Simulation summary

## ordered Hf0.5Zr1.5N2Se [Cm, No. 8]
DFT-PBEsol results
volume of the conventional unit cell: 298.3 Å³
number of atoms in the cell: 20
volume per atom: 14.91 Å³

## Y2AgGa [P4/mmm, No. 123]
LAK results
volume of the conventional unit cell (4 atoms): 98.28 Å³